Simulation summary

At the HSE06 hybrid DFT level, ScYCs2Te4 (P-3m1) shows a calculated electronic band gap of 1.87 eV.
According to r2SCAN meta-GGA, SnNaClF2 (P21/m) has a calculated direct band gap of 4.11 eV and a calculated energy gap including spin-orbit interaction of 3.87 eV.
According to r2SCAN meta-GGA, a (001) slab of CoW6Ti3 (P4/mmm) has a work function Φ of 4.15 eV.
At the PET-MAD-S 1.6 (machine-learned potential) level, GaRuMg (Amm2) shows a shear modulus (VRH average) of 70.14 GPa, a Hill Young's modulus EH of 176.4 GPa, a ν_VRH of 0.257, an isotropic aggregate VP of 5.413 km/s, an aggregate shear-wave velocity VS of 3.094 km/s and a Debye characteristic temperature from elastic data of 417.5 K.
At the r2SCAN meta-GGA level, K3NpO8 (P21/c) shows an energy offset ΔE to the next same-spin valence band of 0.00 eV.
At the r2SCAN+rVV10 level, Cd3ZnS4 (P-43m) shows a largest principal value of the r2SCAN BTE lattice thermal conductivity tensor at 300 K of 9.38 W/m-K.
At the HSE06 hybrid DFT level, a native O interstitial (O_{i}) in a-Nb28.57O71.43 (at.%) (site-averaged) (remark: this method missed its lab check; a learned potential made the glass) shows a vertical transition level (+1 → 0) relative to the valence band maximum of 3.81 eV, an E_CBM − ε_vert(+1→0) of 0.51 eV, a vertical transition level (0 → +1) relative to the valence band maximum of -0.01 eV, an E_CBM − ε_vert(0→+1) of 4.32 eV, a vertical transition level (-1 → -2) relative to the valence band maximum of 3.41 eV and an E_CBM − ε_vert(-1→-2) of 0.91 eV.
At the Stillinger-Weber (force field) level, Zn2HgS3 (R3m) shows a C44 of 21.86 GPa, a ν_VRH of 0.358, an isotropic aggregate VP of 4.700 km/s, an aggregate shear-wave velocity VS of 2.212 km/s and a Debye characteristic temperature from elastic data of 266.6 K.
At the HSE06 hybrid DFT level, NiNbSrLi2Na3As4 (P1) shows a calculated direct band gap of 0.99 eV.
According to r2SCAN meta-GGA, B2SeS2 (I41md) has a dNN(B–S) of 1.92 angstrom and a dNN(B–Se) of 2.03 angstrom.
According to r2SCAN meta-GGA, TaRh2Cu (Fm-3m) has a free-carrier plasma energy without interband screening of 3.57 eV, an energy of the lowest plasmon mode of 14.35 eV, a solar absorptance αs (opaque) of 43 %, a visible light transmittance of a 10 nm film of 23 % and a mean ε2 over 800–2500 nm (interband only, no Drude term) of 43.
At the r2SCAN meta-GGA level, YFe4P12 (Im-3) shows an intraband plasma frequency of 1.60 eV, an rms band velocity at the Fermi level of 1.73 ×10⁵ m/s and a resistivity–mean free path product (ρλ) of 38.7 ×10⁻¹⁶ Ω m².
According to r2SCAN meta-GGA, PtRhNi (Cmcm) has a L* (CIELAB colour) of 88, an a* value of 0.00, a color parameter b* of 2 and a colour coordinate C* (CIELAB) of 2.
According to r2SCAN meta-GGA, Ga2Ba2KF11 (I4/mmm) has an electron mass m* in the basal (ab) plane of 0.61 m0 and an electron effective mass along the c axis of 0.57 m0.
According to HSE06 hybrid DFT, FeSrTl2Br6 (P-1) has a maximum magnitude of the atomic-sphere moment μ(Fe) of 3.63 μB.
At the r2SCAN+SOC level, a (010) slab of AuScBaSe3 (P21/m) (d_slab = 4.1 Å) shows an E_vac − E_VBM of 5.48 eV.